Ca3AlSb3 (space group Pnma) by AMSET without the carriers' screening of phonons (r²SCAN's bands fitted to HSE06's, with spin-orbit coupling) => ratio of POP to total scattering rate for holes in the pristine crystal at T = 900 K 97 %, AMSET p-type PF_best/PF_worst at 900 K and the optimal doping for the best axis 5.4, maximum p-type power factor along the best axis at 900 K from AMSET 10.3 μW/(cm K²), AMSET electrical conductivity at 900 K for a hole concentration of 10¹⁹ cm⁻³ 27 S/cm, μh (p = 10¹⁹ cm⁻³, 900 K, AMSET) 17 cm²/(V s)